Calculated properties

Within r²SCAN, Au2POF5 in No. 44 (constrained to the Ag2POF5 lattice) (remark: without LO-TO splitting) is found to have a top optical phonon of 830 cm⁻¹.
Within PBEsol, BaSrBiSbO6 in No. 146 (remark: without LO-TO splitting) is found to have a top optical phonon of 652 cm⁻¹.
In3Ga2P4Sb in R3m was studied in N12 (remark: without LO-TO splitting), where its top optical phonon equals 362 cm⁻¹.
Within SevenNet-0 (machine-learned potential), HfPd4In3 in I4/mmm (remark: doubtful: it relaxed to a cell whose proportions differ from the given one's by over 8%; without LO-TO splitting) is found to have a top optical phonon of 157 cm⁻¹.
Zr2S2SeTe in No. 156 was studied in r²SCAN+rVV10 (remark: without LO-TO splitting), where its top optical phonon equals 321 cm⁻¹.
Ge2Sn4Se5Te in No. 156 ((11-20) biaxial strain, ε = -0.5%) was studied in PBEsol (remark: without LO-TO splitting), where its top optical phonon equals 170 cm⁻¹.
Within r²SCAN, SiC2N4 in No. 224 (remark: without LO-TO splitting) is found to have a top optical phonon of 2459 cm⁻¹.
AgCuZnGeTe4 in No. 82 ((001) biaxial strain, ε = -0.75%) was studied in r²SCAN (remark: without LO-TO splitting), where its top optical phonon equals 221 cm⁻¹.
Ca4Al3CrSiBO14 in P1 was studied in r²SCAN+U (remark: without LO-TO splitting), where its top optical phonon equals 1049 cm⁻¹.
Within PBEsol, intermetallic ZrRhPtIn in No. 119 (remark: without LO-TO splitting) is found to have a top optical phonon of 219 cm⁻¹.
Ag3TaS3Te in R3m was studied in r²SCAN (remark: without LO-TO splitting), where its top optical phonon equals 400 cm⁻¹.
the lithium iodide LiI2 in No. 2 was studied in r²SCAN (remark: without LO-TO splitting), where its top optical phonon equals 296 cm⁻¹.